Calculated properties

| Formula | Space group | System | Method | Density of states N(E) averaged over approximately EF ± 0.4 eV [states/eV per atom] | Electron spin polarization in an energy window around EF [%] | Largest local magnetic moment (spin contribution) [Bohr magnetons] |
|---|---|---|---|---|---|---|
| orthorhombic VHgS2 | Pmc21 | ferromagnetic order | HISS | 0.129 | 57.95 | 1.473 |